First-principles data

YZrGe (space group I4/mmm) / r²SCAN+SOC / cell volume V (12 atoms) 275.4 Å³
niobium disilicide (space group Cmcm, no. 63) / r²SCAN / cell volume V (12 atoms) 180.2 Å³
TaVC (space group Pca21, no. 29) / r²SCAN / cell volume V (Z = 4) 148.0 Å³
In7AlN8 (space group P-42m, no. 111) / GFN1-xTB (tight binding) / cell volume V (16 atoms) 267.0 Å³
Hf12C8Sb8Te (space group R-3m) / r²SCAN / cell volume V (hexagonal axes, 87 atoms) 1789 Å³ / volume per atom 20.56 Å³
ScPdSi (space group Pnma) / PET-OMAD-S (machine-learned potential) / cell volume V (12 atoms) 192.8 Å³ / volume per atom 16.06 Å³
CsScSeTe (space group R3m, no. 160) / GGA-PBEsol / cell volume V (hexagonal axes) 375.7 Å³ / number of atoms in the cell 12
InBiV2O8 (space group I-4, no. 82) / HSE / cell volume V 283.2 Å³ / number of formula units Z 2
Sc6Os6Ga17 (space group Fm-3m, no. 225) / r²SCAN / cell volume V 1924 Å³ / number of atoms in the cell 116
Mg2Pt2In (space group P4/mbm, no. 127) / r²SCAN / cell volume V 175.4 Å³ / number of formula units Z 2 / volume per atom 17.54 Å³
InBSbP (space group P3m1) / PET-OMAD-S (machine-learned potential) / cell volume V 78.12 Å³ / number of formula units Z 1
MgHg3S2Se2 (space group R3m, no. 160) / MS-B86bl / cell volume V (hexagonal axes) 659.3 Å³ / number of formula units Z 3
δ-LiV2O5 (space group Cmcm) / AM05 / cell volume V (32 atoms) 403.4 Å³ / volume per atom 12.61 Å³
LiCa2BiO (space group P4/mmm, no. 123) / rMS-RPBEl / cell volume V (Z = 1) 106.7 Å³ / volume per atom 21.33 Å³
Pb3(BO3)F3 (space group P1, no. 1) / r²SCAN / cell volume V 177.1 Å³ / number of formula units Z 1
LiAuF2 (space group R-3m, no. 166) / SevenNet-0 (machine-learned potential) / cell volume V (hexagonal axes) 149.6 Å³ / number of atoms in the cell 12